* Si₆C₅Ge in Pm, no. 6, neutral vacancy on the C sublattice (V_C) (site 3 of 5), 24-atom cell, from the pure elements: r2SCAN-L (remark: doubtful: it includes the strain energy of another functional's geometry) defect formation enthalpy ΔHf 3.39 eV